[PET-OMat-S (machine-learned potential)] tetragonal Li2Zn2AsP (P-4m2): cell volume (6 atoms) = 100.9 Å³, volume per atom = 16.81 Å³
[PET-OMAD-S (machine-learned potential)] rhombohedral ZrTi4N5 (R-3m): unit cell volume (hexagonal axes) = 293.1 Å³, number of formula units Z = 3
[r2SCAN+U] triclinic FeNbF6 (P-1): unit-cell volume = 114.2 Å³, number of formula units Z = 1
[r2SCAN+D3(BJ)] ReVS3Se (P3m1): cell volume V (6 atoms) = 104.6 Å³
[HSE06+D3] rhombohedral MgTe (R-3m): volume of the conventional unit cell (hexagonal axes, Z = 6) = 395.1 Å³
[r²SCAN] tetragonal Ti5WZn2 (I4/mmm): cell volume = 255.5 Å³, number of atoms in the cell = 16
[r²SCAN] LiNi12O13 (R-3): cell volume (hexagonal axes) = 694.2 Å³, number of atoms in the cell = 78
[r2SCAN+D3(BJ)] orthorhombic Cd4SnS5 (Imm2): unit cell volume (20 atoms) = 529.3 Å³
[HSE06] Ta2WMo (P4mm): cell volume V = 66.76 Å³, number of formula units Z = 1
[PBE] tetragonal Ge2Si (I4/mmm): unit cell volume = 113.3 Å³, number of atoms in the cell = 6
[HSE06] orthorhombic MnFe2In3 (Cmmm): cell volume V = 217.7 Å³, number of atoms in the cell = 12
[r2SCAN+rVV10] PdAuSe4 (P2/m): cell volume = 131.1 Å³, number of atoms in the cell = 6, volume per atom = 21.85 Å³
[r²SCAN] monoclinic Y4Hf3Zr3O18 (Cm): volume of the unit cell (56 atoms) = 787.2 Å³, volume per atom = 14.06 Å³
[r²SCAN] trigonal Fe2CoIr6 (P-31m) (remark: doubtful): unit cell volume (9 atoms) = 121.5 Å³
[vdW-DF-C09] monoclinic W2S3Se (Pm): conventional cell volume = 109.1 Å³, number of atoms in the cell = 6, volume per atom = 18.19 Å³
[PBE] TaMo2 (Fmmm): volume of the unit cell (12 atoms) = 198.3 Å³
[PBEsol] trigonal Mn2TeSe (P3m1): unit cell volume (8 atoms) = 219.7 Å³
[HSE06] tetragonal LuAgP2 (P4/nmm): unit-cell volume (Z = 2) = 144.3 Å³
[r2SCAN+rVV10] orthorhombic Rb2Sb3 (Fmmm): volume of the unit cell = 1662 Å³, number of atoms in the cell = 40, volume per atom = 41.54 Å³
[PET-OMat-S+D3(BJ) (machine-learned potential)] AlN: conventional cell volume = 41.61 Å³, number of atoms in the cell = 4, volume per atom = 10.40 Å³
[rev-vdW-DF2] testibiopalladite (PdSbTe): volume of the unit cell (12 atoms) = 288.5 Å³, volume per atom = 24.04 Å³
[SevenNet-l3i5 (machine-learned potential)] monoclinic KAgCdS2 (P2/c): unit cell volume = 279.0 Å³, number of atoms in the cell = 10, volume per atom = 27.90 Å³
[PET-MAD-S 1.6 (machine-learned potential)] trigonal CsAgSiF6 (P312): cell volume = 170.4 Å³, number of formula units Z = 1
[r2SCAN+rVV10] MoPt2-type VPt2 (Immm): cell volume (Z = 2) = 86.28 Å³, volume per atom = 14.38 Å³
[r²SCAN] cubic Mg6SnSiNF (F-43m): unit cell volume (Z = 4) = 655.8 Å³, volume per atom = 16.39 Å³
[WC] beta-cristobalite SiO2 (I-42d): unit cell volume (12 atoms) = 165.7 Å³
[r²SCAN] La2ScAlO6 (R-3): unit cell volume (hexagonal axes, 30 atoms) = 361.8 Å³, volume per atom = 12.06 Å³
[r²SCAN] cubic HfTiTa4 (F-43m): unit-cell volume = 464.0 Å³, number of atoms in the cell = 24
[r²SCAN] triclinic Mg2WMo5Se8 (P1): unit cell volume = 334.4 Å³, number of formula units Z = 1
[PBEsol] tetragonal Y2NiAl4Ge2 (I4/mmm): unit cell volume (Z = 2) = 324.3 Å³
[r2SCAN+D4] monoclinic C28H18N2O2 (P2_1/c): cell volume V = 926.2 Å³, number of atoms in the cell = 100
[PBE] 2H-CuGaO2 (P63/mmc): conventional cell volume (8 atoms) = 91.47 Å³